We ran HSE06 with spin–orbit coupling on holes in LaF3 (space group Pmmn) and found that its thermopower at 900 K for a doping level of 1e+18 cm⁻³ is 865 μV/K, its thermopower at 900 K for a doping level of 1e+19 cm⁻³ is 667 μV/K, its thermopower at 900 K for a doping level of 1e+20 cm⁻³ is 469 μV/K and its thermopower at 900 K for a doping level of 1e+21 cm⁻³ is 276 μV/K.